DFT results

According to r2SCAN, the Mg-Pd-In compound Mg$_{8}$PdIn$_{2}$ (#71) has a product of resistivity and electron mean free path along the least favourable axis of 15.7 ×10⁻¹⁶ Ω m².
At the r2SCAN level, Ba8PtAgAu2 (P2/m) shows a minimum Ba–Pt interatomic distance of 3.15 Å, a minimum Ba–Au interatomic distance of 3.27 Å and a minimum Ba–Ag interatomic distance of 3.36 Å.
According to PBEsol, a (1 0 3) slab of Ti$_{3}$C$_{2}$N (#71) has a surface energy of 1.69 J m⁻².
At the r2SCAN level, the Hf-Ni-Pt-Zn compound HfNiPtZn (#119) shows an ε″ (interband, 3 eV) of 16 and an ε″ (interband, 5 eV) of 13.
According to r2SCAN with spin–orbit coupling, n-type carriers in SrLaAsTe (#160) (remark: The undoped crystal's own electrons and holes change the coefficient by 10 μV/K or more up to 10¹⁸ per cm³ at 900 K, and the second set's often at heavier doping and lower temperature too. Those values hang on the gap, and on giving electrons and holes the same relaxation time. r2SCAN usually makes a gap too narrow. HSE06 gives these bands a gap of 1.12 eV) has a thermoelectric power at 900 K and a carrier density of 1e+18 cm⁻³ of -602 uV/K, a thermoelectric power at 900 K and a carrier density of 1e+19 cm⁻³ of -443 uV/K, a thermoelectric power at 900 K and a carrier density of 1e+20 cm⁻³ of -250 uV/K and a thermoelectric power at 900 K and a carrier density of 1e+21 cm⁻³ of -91 uV/K.
According to r2SCAN+rVV10, NbTe5 (Cmcm) has a logarithmic volume derivative of the magnetic moment of 3.99 and a bulk modulus B of 20.1 GPa.
At the r2SCAN+rVV10 level, SnO$_{2}$(100) (P4$_{2}$/mnm) with a ZnSb$_{2}$O$_{6}$(100) (P4$_{2}$/mnm) overlayer shows an ideal work of separation (W$_{sep}$) of 3.22 J m⁻², a shortest distance across the interface of 1.99 Å and a potential step due to the interface dipole of -0.139 eV.
At the PBEsol+D3(BJ) level, Ga substituting for Si in Zn2SiO4-V (Imma) (1 in 4) (remark: doubtful) shows a total magnetization of the cell of 0.498 μ_B and a maximum local spin moment of 0.084 μ_B.
According to r2SCAN, BaCa6Mg2 (C2/m) has a mean atomic volume of 40.5 Å3/atom.
At the r2SCAN+rVV10 level, barium diselenite (#15) shows a mean atomic volume of 16.2 Å3/atom.
At the r2SCAN level, BaCo$_{2}$N$_{2}$ (barium cobalt nitride) (#140) shows a mean atomic volume of 16.4 Å3/atom.
At the r2SCAN level, HfCuB (hafnium copper boride) (#63) shows a 400–700 nm absorption cross section per volume of a sphere in water in the small-particle limit of 11 μm²/μm³ and a 700–1350 nm absorption cross section per volume of a sphere in water in the small-particle limit of 5.1 μm²/μm³.
According to PBEsol, a neutral La vacancy in La3Ru2 (R-3c) (30-atom cell) has an electronic density of states near the Fermi level (within about 0.4 eV) of 0.768 states/eV per atom.
At the r2SCAN level, K$_{2}$U$_{3}$N$_{6}$ (potassium uranium nitride) (#12) shows a max. atomic-sphere spin moment m$_{s}$ of 0.90 μ_B.
At the r2SCAN level, calcium molybdate (#141) shows a n(Mo 4d) per atom summed over filled states of 3.4, a normalized first moment of the occupied Mo 4d projected density of states about the VBM of -3.38 eV, a n(O 2p) per atom summed over filled states of 4.9 and a normalized first moment of the occupied O 2p projected density of states about the VBM of -1.62 eV.
According to HSE06, W2CuYO8 (P2/c) has an ε$_{∞}$ of 4.95, a refr. index of 2.23, a linear birefringence of 0.279, a below-gap reflectance of 0.144 and an optical polarizability of 19.9 Å³ per formula unit.
At the r2SCAN level, Pt$_{3}$GeSi$_{2}$ (#11) shows an E$_{form}$ of -0.54 eV atom⁻¹.
At the r2SCAN level, the Ca-Ni-Cu compound Ca$_{3}$Ni$_{8}$Cu (#166) shows a K$_{0}$ of 110 GPa.
At the r2SCAN level, the Ta-W compound Ta$_{2}$W$_{5}$ (#166) shows an E$_{form}$ of -0.10 eV atom⁻¹.
According to r2SCAN+rVV10, AgCdCl$_{6}$ (silver cadmium chloride) (#2) has a max. atomic-sphere spin moment m$_{s}$ of 0.38 μ_B.
At the r2SCAN level, KAmO$_{4}$ (potassium americium oxide) (#15) shows an E(VB) − E(VB−1) in the spin channel of the valence-band maximum of 0.00 eV.
At the r2SCAN+D3(BJ) level, La$_{2}$OS$_{2}$ (#129) shows a calculated density of 4.963 g/cm^3, an average nearest-neighbor distance of 2.580 Å, an a of 4.092 Å, a unit cell dimension c of 14.30 Å and a mean first-shell distance ⟨R⟩ for the La site of 2.652 Å.
According to r2SCAN+U, CuNi$_{2}$O$_{4}$ (copper nickel oxide) (#227) has an unscreened plasma frequency of 2.20 eV, a root-mean-square Fermi velocity of 1.66 ×10⁵ m/s, a figure of merit ρ$_{0λ}$ of 18.7 ×10⁻¹⁶ Ω m² and a charge-current spin polarization P$_{j}$ of 100 %.
According to r2SCAN with spin–orbit coupling, the Cr-Fe-Ni compound Cr$_{3}$FeNi$_{12}$ (#123) has a spin magnetization μ₀M of 0.96 T.